DFT results

Formula, Symmetry, Method, Debye sound velocity [km/s], Maximum sound velocity over all directions [km/s], Lowest elastic wave velocity along any direction [km/s], Characteristic acoustic impedance of the polycrystalline material [MRayl], Amorphous limit of the lattice thermal conductivity at 300 K from the Cahill model [W/m·K]
orthorhombic Cs2SmReN4, Pmn21, r2SCAN, 2.05, 4.11, 1.33, 22.7, 0.50